First-principles data

NpBr3F (space group Ima2) was studied in r2SCAN+rVV10 shifted to the HSE06 gap, where its calculated absorption threshold measured from the band-gap energy equals 0.10 eV, its optical absorption edge at 10 μm⁻¹ (direct transitions only) equals 3.26 eV, its optical absorption coefficient for vertical transitions at a wavelength of 589 nm equals 0.00 per μm and its ideal solar conversion efficiency of a 0.5 micron thick PV cell without phonon-assisted absorption equals 11.4 %.